crystal  space group  functional  result
monoclinic CrAu5  C2/m  r2SCAN  energy above the ground-state hull 19 meV atom⁻¹; cohesive energy of the solid 3.48 eV/atom; electronic DOS g(E_F) 0.29 per eV per atom; band-structure Sommerfeld coefficient γ_band 4.08 mJ/(mol K²); D_calc 16.68 g cm⁻³; DFT+SOC formation energy -0.054 eV/atom
monoclinic Ba2CuAu6Sn  C2/m  r2SCAN  energy above the ground-state hull 71 meV atom⁻¹; cohesive energy of the solid 3.66 eV/atom; electronic DOS g(E_F) 0.34 per eV per atom; band-structure Sommerfeld coefficient γ_band 8.0 mJ/(mol K²); D_calc 10.62 g cm⁻³; DFT+SOC formation energy -0.481 eV/atom
cubic Ga7Sn  Fm-3m  r2SCAN  energy above the ground-state hull 188 meV atom⁻¹; cohesive energy of the solid 2.70 eV/atom; electronic DOS g(E_F) 0.40 per eV per atom; band-structure Sommerfeld coefficient γ_band 7.60 mJ/(mol K²); D_calc 6.52 g cm⁻³; DFT+SOC formation energy 0.189 eV/atom
orthorhombic Sc6Rh5Ga  Immm  r2SCAN  energy above the ground-state hull 38 meV atom⁻¹; cohesive energy of the solid 5.49 eV/atom; electronic DOS g(E_F) 0.46 per eV per atom; band-structure Sommerfeld coefficient γ_band 13.1 mJ/(mol K²); D_calc 6.98 g cm⁻³